Computed values

MnCs₄As₂S₈ [No. 2] was studied in r2SCAN+rVV10, where its elastic constant (C45) equals -1.4 GPa, its elastic constant (C46) equals 1.2 GPa and its elastic constant (C56) equals -1.8 GPa. Within r2SCAN meta-GGA, Y2TiPd3Ga4 [P-4m2] is found to have a formation energy of -0.74 eV per atom. SnGa₄Au₃La₂ [No. 115] was studied in r2SCAN meta-GGA, where its width of hyperbolic range equals 0.00 eV and its mean interband ε2 from 800 to 2500 nm equals 30. NiVGe [No. 187] ([0001]–[11̄00] shear strain: +4.5%) was studied in DFT (PBEsol), where its theoretical band gap equals 0.00 eV. CoMg₂H₆ [No. 225] was studied in r2SCAN meta-GGA, where its lowest plasma frequency of any direction equals 3.39 eV, its highest plasma frequency of any direction equals 3.39 eV, its plasma frequency along a equals 3.39 eV, its plasma frequency along b equals 3.39 eV, its plasma frequency along c equals 3.39 eV and its root-mean-square Fermi velocity equals 5.20 10⁵ m/s. N₂O [No. 62] (at a pressure of 1 GPa) was studied in HSE06+D3, where its lowest optical phonon at the zone centre (negative if imaginary) equals 14.93 cm⁻¹. Within RPA@r2SCAN, ZrTiAgCu [P4mm] is found to have an energy of mixing from Ti2AgCu and Zr2AgCu in the P4mm structure of 10.81 meV/atom. perovskite CaCsH₃ was studied in r2SCAN meta-GGA, where its formation energy equals -0.51 eV per atom.